At the r2SCAN+U shifted to the HSE06 gap level, rhombohedral Na3CoIn3O8 [R-3m] shows a direct-transition absorption onset at α = 1 × 10⁴ cm⁻¹ of 3.16 eV, a computed optical absorption onset relative to Eg of 0.45 eV, a direct-transition absorption onset at α = 10 × 10⁴ cm⁻¹ of 3.44 eV, an α at 589 nm (direct transitions only) of 0.00 per μm and an ideal PCE at 0.5 μm absorber thickness (direct transitions only) of 2.8 %.
At the r2SCAN shifted to the HSE06 gap level, orthorhombic Li2CdSiO4 [Pmn2_1] shows a direct-transition absorption onset at α = 1 × 10⁴ cm⁻¹ of 5.31 eV, a computed optical absorption onset relative to Eg of 0.73 eV, a direct-transition absorption onset at α = 10 × 10⁴ cm⁻¹ of 5.79 eV, an α at 589 nm (direct transitions only) of 0.00 per μm and an ideal PCE at 0.5 μm absorber thickness (direct transitions only) of 0.0 %.
At the r2SCAN+rVV10 shifted to the HSE06 gap level, triclinic C6H5O2N [P-1] shows a direct-transition absorption onset at α = 1 × 10⁴ cm⁻¹ of 4.35 eV, a computed optical absorption onset relative to Eg of 0.02 eV, a direct-transition absorption onset at α = 10 × 10⁴ cm⁻¹ of 4.59 eV, an α at 589 nm (direct transitions only) of 0.00 per μm and an ideal PCE at 0.5 μm absorber thickness (direct transitions only) of 0.0 %.
According to r2SCAN shifted to the HSE06 gap, monoclinic CsRbNaF3 [P2_1/m] has a direct-transition absorption onset at α = 1 × 10⁴ cm⁻¹ of 7.71 eV, a computed optical absorption onset relative to Eg of 0.15 eV, a direct-transition absorption onset at α = 10 × 10⁴ cm⁻¹ of 8.70 eV, an α at 589 nm (direct transitions only) of 0.00 per μm and an ideal PCE at 0.5 μm absorber thickness (direct transitions only) of 0.0 %.
At the r2SCAN+U shifted to the HSE06 gap level, triclinic FrZnVP6O18 [P1] shows a direct-transition absorption onset at α = 1 × 10⁴ cm⁻¹ of 3.56 eV, a computed optical absorption onset relative to Eg of 0.09 eV, a direct-transition absorption onset at α = 10 × 10⁴ cm⁻¹ of 7.92 eV, an α at 589 nm (direct transitions only) of 0.00 per μm and an ideal PCE at 0.5 μm absorber thickness (direct transitions only) of 0.2 %.
At the r2SCAN shifted to the HSE06 gap level, trigonal K2PdF6 [P-3m1] shows a direct-transition absorption onset at α = 1 × 10⁴ cm⁻¹ of 4.62 eV, a computed optical absorption onset relative to Eg of 0.23 eV, a direct-transition absorption onset at α = 10 × 10⁴ cm⁻¹ of 6.01 eV, an α at 589 nm (direct transitions only) of 0.00 per μm and an ideal PCE at 0.5 μm absorber thickness (direct transitions only) of 0.0 %.
According to r2SCAN+rVV10 shifted to the HSE06 gap, C8H13N3O5 [P21] has a direct-transition absorption onset at α = 1 × 10⁴ cm⁻¹ of 6.18 eV, a computed optical absorption onset relative to Eg of 0.04 eV, a direct-transition absorption onset at α = 10 × 10⁴ cm⁻¹ of 6.20 eV, an α at 589 nm (direct transitions only) of 0.00 per μm and an ideal PCE at 0.5 μm absorber thickness (direct transitions only) of 0.0 %.
According to r2SCAN shifted to the HSE06 gap, K3Hg2Cl2F5 [I4/mmm] has a direct-transition absorption onset at α = 1 × 10⁴ cm⁻¹ of 4.40 eV, a computed optical absorption onset relative to Eg of 1.39 eV, a direct-transition absorption onset at α = 10 × 10⁴ cm⁻¹ of 4.82 eV, an α at 589 nm (direct transitions only) of 0.00 per μm and an ideal PCE at 0.5 μm absorber thickness (direct transitions only) of 0.0 %.